Calculated properties

compound  symmetry  method  computed band gap [eV]
Cr3O4  I4_1/amd  r2SCAN+U  1.42